Computed values

* NiAs-type TiSb: r2SCAN current spin polarisation (positive for majority spin) 0.00 %, min. plasma freq. over all directions 1.65 eV, highest Drude plasma frequency along any direction 2.79 eV, product of bulk resistivity and electron mean free path 26.4 10⁻¹⁶ Ω m², best-axis ρλ product 16.2 10⁻¹⁶ Ω m², product of bulk resistivity and mean free path along the least favourable axis 38.3 10⁻¹⁶ Ω m²
* tetragonal Pd4Ge (space group P-421c, no. 114): r2SCAN current spin polarisation (positive for majority spin) 0.00 %, min. plasma freq. over all directions 2.62 eV, highest Drude plasma frequency along any direction 3.90 eV, product of bulk resistivity and electron mean free path 17.4 10⁻¹⁶ Ω m², best-axis ρλ product 14.2 10⁻¹⁶ Ω m², product of bulk resistivity and mean free path along the least favourable axis 31.5 10⁻¹⁶ Ω m²
* tetragonal ordered HfGa0.5Al0.5 (space group I41md, no. 109): r2SCAN current spin polarisation (positive for majority spin) 0.00 %, min. plasma freq. over all directions 2.43 eV, highest Drude plasma frequency along any direction 3.89 eV, product of bulk resistivity and electron mean free path 18.7 10⁻¹⁶ Ω m², best-axis ρλ product 14.9 10⁻¹⁶ Ω m², product of bulk resistivity and mean free path along the least favourable axis 38.9 10⁻¹⁶ Ω m²
* tetragonal Y2CoAl8 (space group P4/mmm, no. 123): r2SCAN current spin polarisation (positive for majority spin) 0.00 %, min. plasma freq. over all directions 2.74 eV, highest Drude plasma frequency along any direction 5.16 eV, product of bulk resistivity and electron mean free path 17.7 10⁻¹⁶ Ω m², best-axis ρλ product 13.8 10⁻¹⁶ Ω m², product of bulk resistivity and mean free path along the least favourable axis 40.3 10⁻¹⁶ Ω m²
* orthorhombic Ba3Nb16O23 (space group Cmmm, no. 65): r2SCAN current spin polarisation (positive for majority spin) 0.00 %, min. plasma freq. over all directions 1.29 eV, highest Drude plasma frequency along any direction 2.98 eV, product of bulk resistivity and electron mean free path 42.3 10⁻¹⁶ Ω m², best-axis ρλ product 21.7 10⁻¹⁶ Ω m², product of bulk resistivity and mean free path along the least favourable axis 102.8 10⁻¹⁶ Ω m²
* Y5Ge2Bi2 (space group Cmce): r²SCAN+rVV10 current spin polarisation (positive for majority spin) 0.00 %, rms electron velocity at the Fermi level 2.22 10⁵ m/s, min. plasma freq. over all directions 1.27 eV, product of bulk resistivity and electron mean free path 37.7 10⁻¹⁶ Ω m², best-axis ρλ product 30.6 10⁻¹⁶ Ω m², product of bulk resistivity and mean free path along the least favourable axis 59.8 10⁻¹⁶ Ω m²
* ScTi2Al5 (space group I4/mmm): r2SCAN current spin polarisation (positive for majority spin) 0.00 %, min. plasma freq. over all directions 3.06 eV, highest Drude plasma frequency along any direction 3.83 eV, product of bulk resistivity and electron mean free path 16.4 10⁻¹⁶ Ω m², best-axis ρλ product 15.0 10⁻¹⁶ Ω m², product of bulk resistivity and mean free path along the least favourable axis 20.0 10⁻¹⁶ Ω m²